MS0 predicts that K2InCl3 (space group Immm) has a unit cell volume (12 atoms) of 384.0 Å³.

SevenNet-0 (machine-learned potential) predicts that Fe4 Ga4 Ge1 Si1 (space group C2/m) (remark: not the ground state) has a unit cell volume of 277.0 Å³ and a number of atoms in the cell of 20.

r2SCANh gives Ag4 O5 Te1 (space group I4/m) a unit cell volume (Z = 2) of 275.4 Å³.

r2SCAN+rVV10 gives In1 Sb1 Si1 Sn1 (space group Pc) a unit cell volume of 2496 Å³ and a number of formula units Z of 20.

MS2 gives Na2SrBiF (space group P4/mmm) a unit cell volume of 121.0 Å³ and a number of formula units Z of 1.

rVV10 gives Co1 I3 (space group R3̄) a unit cell volume (hexagonal axes, Z = 6) of 757.2 Å³ and a volume per atom of 31.55 Å³.

SevenNet-l3i5 (machine-learned potential) gives SrSO3 (space group P21/m) a unit cell volume (Z = 2) of 148.7 Å³.

HSE gives Ga1 Ge7 O32 Zr8 (space group I4̄) a unit cell volume (Z = 2) of 1002 Å³.

PET-OMat-S (machine-learned potential) predicts that Hg1 Se1 Sn2 Te2 (space group C2) has a unit cell volume of 362.6 Å³ and a number of atoms in the cell of 12.

MEAM (force field) predicts that Co1 Fe1 Mn2 Ni8 (space group Fmmm) (remark: not the ground state) has a unit cell volume (48 atoms) of 542.9 Å³.

MACE-MPA-0 (machine-learned potential) predicts that Co3NiSi4 (space group R3) has a unit cell volume (hexagonal axes) of 259.6 Å³, a number of atoms in the cell of 24 and a volume per atom of 10.81 Å³.

r²SCAN predicts that In1 S6 Y3 (space group Cmc2₁) has a unit cell volume (40 atoms) of 946.4 Å³ and a volume per atom of 23.66 Å³.

r²SCAN predicts that Ba1 Mn2 O6 Sb1 (space group P1) has a unit cell volume (Z = 1) of 125.8 Å³.

r2SCAN+rVV10 predicts that C2 K2 Mg1 O6 (space group R3̄m) has a unit cell volume (hexagonal axes, 33 atoms) of 387.1 Å³ and a volume per atom of 11.73 Å³.

r²SCAN predicts that ordered Mg₀.₂Zn₀.₈O (space group I4/mmm) has a unit cell volume of 193.6 Å³, a number of atoms in the cell of 20 and a volume per atom of 9.681 Å³.

PET-MAD-S 1.6 (machine-learned potential) gives α-Ta2C (space group P-3m1) a unit cell volume of 41.47 Å³ and a number of atoms in the cell of 3.

r²SCAN gives Rb4K4Se3S (space group Pm) a unit cell volume of 422.6 Å³ and a number of formula units Z of 1.

r²SCAN predicts that Ga1 Sr1 Te4 Y1 (space group C2/m) has a unit cell volume of 1055 Å³ and a number of formula units Z of 4.

PET-OMat-S (machine-learned potential) predicts that Na2GeN2 (space group I4/mmm) has a unit cell volume of 168.3 Å³, a number of formula units Z of 2 and a volume per atom of 16.83 Å³.

r²SCAN predicts that Ga2 In2 N1 Sb3 (space group R3̄m) has a unit cell volume (hexagonal axes) of 520.8 Å³ and a number of formula units Z of 3.

PBE+D3(BJ) predicts that Ag1 Al1 O1 Se1 (space group R3m) has a unit cell volume (hexagonal axes, 12 atoms) of 201.4 Å³.

r²SCAN gives TiTaFe4Al2H (space group Pmmm) a unit cell volume (Z = 1) of 101.3 Å³ and a volume per atom of 11.26 Å³.

PET-OMat-S+D3(BJ) (machine-learned potential) gives MgAl2S4 (space group R-3m) a unit cell volume (hexagonal axes, 21 atoms) of 424.9 Å³.

GGA-PBEsol predicts that B12 Pu1 (space group Fm3̄m) has a unit cell volume (52 atoms) of 408.0 Å³.